- Y2VO5 (C2/c): HSE (remark: without scattering by spins) lattice thermal conductivity along a at 300 K by the Boltzmann equation in HSE06 2.97 W/(m K), lattice thermal conductivity along b at 300 K by the Boltzmann equation in HSE06 2.44 W/(m K), lattice thermal conductivity along c at 300 K by the Boltzmann equation in HSE06 2.67 W/(m K), mean lattice thermal conductivity with one isotope of each element at 300 K by the Boltzmann equation in HSE06 2.72 W/(m K), lattice thermal conductivity in its best direction at 300 K by the Boltzmann equation in HSE06 3.05 W/(m K)
- D019 YMg3, Mn-on-Mg substitution, substitution level 1/18: AM05 (remark: doubtful: it includes the strain energy of another functional's geometry) substitution energy 1.23 eV
- CeSrSiO5 (#15): r²SCAN r2SCAN gap without the coupling 2.48 eV
- krypton (Kr) (#194): G0W0+BSE extinction coefficient at 193 nm 0.000
- Y2CaS4 (#62), Y vacancy, direct coordinates 0.39 0.25 0.92, Wyckoff symbol 4c: r²SCAN with HSE06 band edges (remark: further charges may be stable) zero phonon line (electron capture at charge -2) 1.26 eV, relaxation energy (electron capture at charge -2) 0.63 eV, mean phonon energy (electron capture at charge -2) 32 meV, lower bound on the Huang Rhys factor (electron capture at charge -2) 19.8, classical barrier to nonradiative capture (electron capture at charge -2) 0.16 eV, emission peak if radiative (electron capture at charge -2) 0.63 eV
- Zn4Al (R-3m), (10-11) surface, 9.6 Å film: LDA (remark: doubtful: it includes the strain energy of another functional's geometry) surface energy 0.99 J/m²
- ordered In0.2Ga0.8P0.4As0.6 (#160), biaxially strained by +2.4% in the (0001) plane, cell otherwise fixed: r²SCAN lowest optical phonon at the zone centre (negative if imaginary) 44.18 cm⁻¹
- crystalline IrNi on amorphous HfSiO4 with 4.5 O/nm² between them: r²SCAN (remark: a learned potential made the glass) work function of the parted electrode 5.874 eV, unrelaxed work of separation 1.019 J/m²
- AlInHfY (#99): HSE volume 22.1 Å³ per atom
- UCu2As2 (P-3m1): r²SCAN nearest neighbours (Cu–As) 2.44 Å, nearest neighbours (U–As) 2.90 Å
- Ac2CoMnO6 (Fm-3m): r²SCAN+U shifted to the HSE06 gap refractive index at long wavelengths 2.45, electronic permittivity 5.99, refractive index at 589 nm 2.69, onset of direct absorption at 1 per μm 2.98 eV, calculated onset above band gap 0.93 eV, onset of direct absorption at 10 per μm 2.98 eV
- Ta3ScO6 (#182): HSE (remark: with spin-orbit coupling) energy above competing phases 35 meV/atom
- chalcopyrite CuGaTe2 (I-42d), Ga vacancy, in the growth that favours it most: r²SCAN+rVV10 with HSE06 band edges (remark: further charges may be stable) formation energy with Fermi level in mid gap 0.70 eV
- ordered CuIn0.5Ga0.5S2 (#121): r²SCAN lattice thermal conductivity along a at 300 K by the Boltzmann equation in r2SCAN 8.81 W/(m K), lattice thermal conductivity along b at 300 K by the Boltzmann equation in r2SCAN 8.81 W/(m K), lattice thermal conductivity along c at 300 K by the Boltzmann equation in r2SCAN 7.17 W/(m K), free path beyond which half of the heat is carried at 300 K by the Boltzmann equation in r2SCAN 157.4 nm, mean lattice thermal conductivity with one isotope of each element at 300 K by the Boltzmann equation in r2SCAN 8.30 W/(m K), share of the heat-carrying phonons' scattering that is by four-phonon collisions at 300 K by the Boltzmann equation in r2SCAN 16.5 %
- Hf3Co2Ir (Cmmm): r²SCAN mean Bader basin volume (Hf) 13.5 Å³, mean Bader basin volume (Co) 17.3 Å³, mean Bader basin volume (Ir) 23.9 Å³
- MnAu2I4 (I-42m): r²SCAN+U+rVV10 sizes of spin moments (with spin-orbit coupling, Mn) 4.51 μB